Sr6ZrO8 [Fm-3m] was studied in r2SCAN, where its unit-cell volume equals 1044 Å³ and its number of atoms in the cell equals 60. Sr2NiIrO6 [I4/m] was studied in r2SCAN, where its unit-cell volume (Z = 2) equals 241.4 Å³. Within r2SCAN, Y2Ru2Al [C2/c] is found to have a unit-cell volume of 405.0 Å³, a number of atoms in the cell of 20 and a volume per atom of 20.25 Å³. TiCu4Zn [Pmmm] was studied in r2SCAN, where its unit-cell volume (Z = 1) equals 75.60 Å³. InSe [P3m1] was studied in r²SCAN+rVV10, where its unit-cell volume (Z = 2) equals 122.4 Å³ and its volume per atom equals 30.59 Å³. PdCo2InSb [P3m1] was studied in r2SCAN, where its unit-cell volume (Z = 1) equals 80.75 Å³. Within SevenNet-0 (machine-learned potential), ZnMoN2 [P63/mmc] is found to have a unit-cell volume (Z = 2) of 77.48 Å³ and a volume per atom of 9.685 Å³. Zr3PtGa5 [P-62m] was studied in MACE-MPA-0 (machine-learned potential), where its unit-cell volume (Z = 1) equals 159.3 Å³.